formula	space group	theory	result
tetragonal thallium indium ditelluride	-	DFT (PBEsol)	unit cell volume 503.9 Å³; number of atoms in the cell 16; volume per atom 31.49 Å³
tetragonal BaBiSe2F	P4/nmm	optB86b-vdW	conventional cell volume 270.1 Å³; number of formula units Z 2
Ti2VNi3	R-3m	DFT-LDA	unit cell volume (hexagonal axes) 220.9 Å³; number of atoms in the cell 18; volume per atom 12.27 Å³
monoclinic Al7P6Sb	Cm	DFT (PBEsol)	volume of the conventional unit cell (Z = 2) 602.8 Å³; volume per atom 21.53 Å³
TiGe	P63/mmc	r2SCAN meta-GGA	unit cell volume (4 atoms) 71.54 Å³
rock-salt barium telluride	Fm-3m	PET-MAD-S 1.6 (machine-learned potential)	cell volume 349.4 Å³; number of formula units Z 4; volume per atom 43.67 Å³
tetragonal WRu	P4/mmm	DFT (PBE)	conventional cell volume (2 atoms) 29.87 Å³
tetragonal Co2NiAl	I-4m2	MACE-MPA-0 (machine-learned potential)	unit cell volume (Z = 2) 91.31 Å³
tetragonal TiNb3O	P4/nmm	DFT (PBEsol)	volume of the unit cell 144.1 Å³; number of formula units Z 2; volume per atom 14.41 Å³
monoclinic WMo2S3Te3	Cm	PET-OMat-S+D3(BJ) (machine-learned potential)	volume of the conventional unit cell (18 atoms) 367.7 Å³
cubic Lu4NO3	Pm-3m	r2SCAN meta-GGA	conventional cell volume (8 atoms) 102.6 Å³; volume per atom 12.83 Å³
rock-salt gallium nitride	-	GFN1-xTB (tight binding)	unit-cell volume (Z = 4) 88.06 Å³
Zr2NbAg	P4/mmm	r2SCAN meta-GGA	conventional cell volume (4 atoms) 81.08 Å³
tetragonal B3N2P	I-4m2	vdW-DF3-opt1	conventional cell volume 92.21 Å³; number of formula units Z 2
cubic yttrium hexaboride (YB6)	Pm-3m	DFT (PBEsol)	unit cell volume 67.68 Å³; number of atoms in the cell 7
rhombohedral K4AgCl5	R-3m	r2SCAN meta-GGA	unit cell volume (hexagonal axes) 859.0 Å³; number of formula units Z 3